| Compound | Symmetry | Method | Result |
|---|---|---|---|
| tetragonal HgCuCs2F6 | I4/mmm, No. 139 | r2SCAN+U | d_NN(Cu–F) 1.91 Å; d_NN(Hg–F) 2.08 Å; d_NN(Cs–F) 3.12 Å |
| BaAu12Ga6 | R-3m | r²SCAN | d_NN(Au–Ga) 2.59 Å; d_NN(Ba–Au) 3.38 Å |
| orthorhombic Ba2SiTe5 | Pnma, No. 62 | r2SCAN+rVV10 | d_NN(Si–Te) 2.50 Å; nearest-neighbour Te–Te distance 2.81 Å; d_NN(Ba–Te) 3.54 Å |
| hexagonal GaZnHf | P-6m2, No. 187 | r²SCAN | d_NN(Zn–Ga) 2.46 Å; d_NN(Hf–Zn) 2.92 Å |
| rhombohedral U3CeTl2O12 | R-3m, No. 166 | r²SCAN | d_NN(U–O) 2.00 Å; d_NN(Ce–O) 2.25 Å; d_NN(Tl–O) 2.96 Å |
| hexagonal ordered ScTe0.5Se0.5 | P6_3/mmc, No. 194 | r²SCAN | d_NN(Sc–Se) 2.70 Å; d_NN(Sc–Te) 2.97 Å |
| monoclinic PaNa2Te3 | C2/m, No. 12 | r2SCAN+rVV10 | d_NN(Pa–Te) 3.09 Å; d_NN(Na–Te) 3.15 Å |
| monoclinic Co2LiO4 | P2/m, No. 10 | r2SCAN+U | d_NN(Co–O) 1.86 Å; d_NN(Li–O) 2.10 Å |
| trigonal Mg2Ag3SbO6 | P3_112, No. 151 | r²SCAN | d_NN(Sb–O) 1.99 Å; d_NN(Ag–O) 2.09 Å; d_NN(Mg–O) 2.09 Å |
| monoclinic VNi2Se4 | C2/m, No. 12 | r²SCAN | d_NN(Ni–Se) 2.40 Å; d_NN(V–Se) 2.53 Å |
| HfTi3Zn2 | P4mm | r²SCAN | d_NN(Ti–Zn) 2.73 Å; d_NN(Hf–Zn) 2.91 Å |
| triclinic MoO5S | P-1, No. 2 | r2SCAN+U | d_NN(S–O) 1.46 Å; d_NN(Mo–O) 1.81 Å |
| C6H10Cl2N2 | P-1 | r2SCAN+rVV10 | d_NN(H–N) 1.04 Å; d_NN(C–H) 1.08 Å; nearest-neighbour C–C distance 1.38 Å; d_NN(H–Cl) 2.06 Å |
| RaSrMn2O6 | P63/mmc | r2SCAN+U | d_NN(Mn–O) 1.90 Å; d_NN(Sr–O) 2.80 Å; d_NN(Ra–O) 2.82 Å |
| orthorhombic AuCuLa4 | Pnma, No. 62 | r²SCAN | d_NN(La–Cu) 2.93 Å; d_NN(La–Au) 3.12 Å |
| BaSrNi4V4O16 | I-4c2 | r2SCAN+U | d_NN(V–O) 1.70 Å; d_NN(Ni–O) 2.01 Å; d_NN(Sr–O) 2.68 Å; d_NN(Ba–O) 2.76 Å |